DFT-PBEsol gives PdCrO2 [R-3m] a current-weighted MFP at room temperature of 37 nm and an unsigned degree of spin polarization of the electric current of 0.0 %. DFT-PBEsol predicts that BaMnCuAs2 [I-4m2] has a current-weighted MFP at room temperature of 7.0 nm and a spin polarisation of the current towards the majority spin of 23 %.